## tetragonal Sc-Ti-Nb-Au compound ScTiNbAu (P4mm, No. 99)
PBEsol+DMFT results
largest lasting moment of a d shell in the paramagnet: 0.212 μB
largest instantaneous moment of a d shell: 1.796 μB
mass enhancement of the quasiparticles: 1.138

## MnS (P42/mnm), at 5 GPa
PBEsol+DMFT results
largest lasting moment of a d shell in the paramagnet: 4.480 μB
largest instantaneous moment of a d shell: 4.536 μB

## monoclinic KLaTi2O6 (potassium lanthanum titanium oxide) (C2/m, No. 12), +1% uniaxial strain along [010]
PBEsol+DMFT results
largest lasting moment of a d shell in the paramagnet: 0.000 μB
largest instantaneous moment of a d shell: 1.202 μB

## tetragonal Ta-Mn-Pd compound Ta2MnPd9 (P4/mmm, No. 123)
PBEsol+DMFT results
largest lasting moment of a d shell in the paramagnet: 4.144 μB
largest instantaneous moment of a d shell: 4.205 μB

## trigonal TaNbS2Te2 (P3m1, No. 156)
PBEsol+DMFT results
largest lasting moment of a d shell in the paramagnet: 0.287 μB
largest instantaneous moment of a d shell: 1.723 μB
mass enhancement of the quasiparticles: 1.089

## trigonal CoNiV2Sb4 (cobalt nickel vanadium antimonide) (P-3m1, No. 164), +0.75% biaxial strain in the (0001) plane
PBEsol+DMFT results
largest lasting moment of a d shell in the paramagnet: 0.756 μB
largest instantaneous moment of a d shell: 2.147 μB
mass enhancement of the quasiparticles: 1.580

## monoclinic MoOCl3 (P21/c, No. 14)
PBEsol+DMFT results
largest lasting moment of a d shell in the paramagnet: 0.922 μB
largest instantaneous moment of a d shell: 1.738 μB

## tetragonal Ba2FeO2F2 (I4/mmm, No. 139), on the lattice of Sr2FeO2F2
PBEsol+DMFT results
largest lasting moment of a d shell in the paramagnet: 3.788 μB
largest instantaneous moment of a d shell: 3.819 μB

## CrV2WN4 (P-6m2)
PBEsol+DMFT results
largest lasting moment of a d shell in the paramagnet: 0.537 μB
largest instantaneous moment of a d shell: 1.988 μB
mass enhancement of the quasiparticles: 1.342

## Cs4CrGeBr12 (R-3m), +3% uniaxial strain along [0001], other dimensions held
PBEsol+DMFT results
largest lasting moment of a d shell in the paramagnet: 3.048 μB
largest instantaneous moment of a d shell: 3.294 μB

## Fe3Ge (Pm-3m)
PBEsol+DMFT results
largest lasting moment of a d shell in the paramagnet: 1.510 μB
largest instantaneous moment of a d shell: 2.179 μB
mass enhancement of the quasiparticles: 3.914

## orthorhombic Ba-Mg-Co-Pt compound Ba2Mg4CoPt (Amm2, No. 38), Amm2 order with 67% unlike pairs
PBEsol+DMFT results
largest lasting moment of a d shell in the paramagnet: 0.709 μB
largest instantaneous moment of a d shell: 1.372 μB
mass enhancement of the quasiparticles: 1.550

## trigonal TiSi2C3 (P3m1, No. 156)
PBEsol+DMFT results
largest lasting moment of a d shell in the paramagnet: 0.029 μB
largest instantaneous moment of a d shell: 1.463 μB

## trigonal Ca3TaTi2O9 (calcium tantalum titanium oxide) (P-3m1, No. 164)
PBEsol+DMFT results
largest lasting moment of a d shell in the paramagnet: 0.152 μB
largest instantaneous moment of a d shell: 1.250 μB
mass enhancement of the quasiparticles: 1.225

## cubic Mn-Pt compound Mn3Pt (Pm-3m, No. 221)
PBEsol+DMFT results
largest lasting moment of a d shell in the paramagnet: 1.409 μB
largest instantaneous moment of a d shell: 2.467 μB
mass enhancement of the quasiparticles: 3.068

## hexagonal Mn6GaGe (manganese gallium germanide) (P-6m2, No. 187)
PBEsol+DMFT results
largest lasting moment of a d shell in the paramagnet: 3.188 μB
largest instantaneous moment of a d shell: 3.439 μB